r²SCAN+U run on F6FeY (space group Fm-3m) finished: volume = 17.3 Å³ per atom
r2SCAN run on Ca3In2N6Np (space group C2/m) finished: mean electron effective mass = 2.40 electron masses
r2SCAN run on non-crystalline Fe61Ti10B29 (at.%) (remark: a learned potential made the glass) finished: density = 6.738 g/cm³, formation energy = -0.075 eV/atom
r²SCAN+rVV10 with HSE06 band edges run on Ba4Sb2O(001)/CaTiO3(010) stack finished: valence offset (film less substrate) = 3.48 eV, conduction offset (film less substrate) = 0.51 eV
r2SCAN run on AsAuSe (space group P1) finished: unscreened plasma energy of free electrons = 4.70 eV, least unscreened plasma energy over polarisations = 1.46 eV, lowest plasmon = 16.74 eV, sunlight absorbed by an opaque piece = 50 %, width of hyperbolic range = 1.69 eV
r²SCAN with HSE06 band edges run on O4SnTi (space group Cm), missing titanium atom, Wyckoff position 2a (0, 0, 0) finished: transition level above valence band (+2/+1) = 0.35 eV, transition level below conduction band (+2/+1) = 3.32 eV, transition level above valence band (+1/0) = 1.12 eV, transition level below conduction band (+1/0) = 2.55 eV, transition level above valence band (0/-1) = 1.21 eV, transition level below conduction band (0/-1) = 2.46 eV
r2SCAN run on C2Hf3Hg (space group P6_3/mmc) finished: net magnetic moment = 0.00 μB per atom
r²SCANh run on gray As (remark: it relaxed far from the starting structure) finished: lattice constant a = 3.578 Å, lattice constant c = 15.309 Å [measured: a = 3.76, c = 10.548 Å (α (metallic, rhombohedral), 299 K)]
r2SCAN run on Heusler ScNi2Sn (space group Fm-3m), neutral Ni vacancy, Ni-rich finished: unrelaxed formation energy = 0.19 eV, change of net moment = 0.0 μB
r²SCAN shifted to the HSE06 gap run on Ba2Cu4Se6U (space group P2_1/c) finished: refractive index at 589 nm (at 28° from a) = 2.83, refractive index at 589 nm (at 11° from c) = 2.98, refractive index at 589 nm (along b) = 3.33
PET-OMat-S (machine-learned potential) run on ordered Hg0.25Mg0.25Zn0.5Te (space group Pm) finished: transverse speed of sound in a polycrystal = 1.743 km/s, elastic Debye temperature = 181.8 K
r2SCAN run on CaSn2F6 (space group C2/c) finished: electrons per atom (filled shells, Sn 5s) = 1.6, band centre from the valence band top (filled shells, Sn 5s) = -3.50 eV, electrons per atom (filled shells, Sn 5p) = 0.9, band centre from the valence band top (filled shells, Sn 5p) = -3.50 eV, electrons per atom (filled shells, F 2p) = 5.7, band centre from the valence band top (filled shells, F 2p) = -4.11 eV